First-principles data

In1 N2 Sc1 in P3m1 by r²SCAN -> conventional cell volume 226.4 Å³, number of formula units Z 4
Bi2 Cl1 Lu1 O4 in P4/mmm by r2SCAN+D3(BJ)-ATM -> unit-cell volume (Z = 1) 129.7 Å³